When Ta (space group #229) is calculated with DFT-PBEsol, the mean density of states in a window of roughly ±0.2 eV centred on E$_{F}$ is 1.331 states/eV per atom and the avg. Fermi velocity v$_{F}$ is 6.062 10⁵ m/s.

We ran hybrid DFT (HSE06) on Ag$_{3}$CuIn(100) surface (space group #62) (7.0 Å thick) and found that its mean density of states in a window of roughly ±0.2 eV centred on E$_{F}$ is 0.270 states/eV per atom.

When Zr3RhZn3Ge2 (space group P-62m) is calculated with r²SCAN+SOC, the mean density of states in a window of roughly ±0.2 eV centred on E$_{F}$ is 0.290 states/eV per atom.

We ran DFT (r2SCAN) on FeNi$_{5}$ (space group #123) (biaxially strained by +3% in the (001) plane) and found that its mean density of states in a window of roughly ±0.2 eV centred on E$_{F}$ is 1.007 states/eV per atom, its spin polarization near E$_{F}$ is -69.71 % and its highest spin moment of any atom is 2.926 μ_B.